Computed values

Q: What does r²SCAN give for Ca5Mg4In (space group P4/mmm)?
A: The resistivity times mean free path along worst axis is 15.4 ×10⁻¹⁶ Ω m².